Q: What does r2SCAN+rVV10 give for Rh7TaSe36Cl24 (P1)?
A: The unit cell volume (Z = 1) is 1792 Å³ and the volume per atom is 26.35 Å³.

Task: estimate the r2SCAN result for KB6 (Pm-3m).
Answer: unit cell volume (7 atoms) 74.62 Å³ and volume per atom 10.66 Å³

Task: estimate the r2SCAN result for GaCoF6 (R-3).
Answer: unit cell volume (hexagonal axes, 24 atoms) 277.6 Å³ and volume per atom 11.57 Å³

Q: What does LDA give for CsGeI3 (R3m)?
A: The unit cell volume (hexagonal axes) is 591.5 Å³ and the number of formula units Z is 3.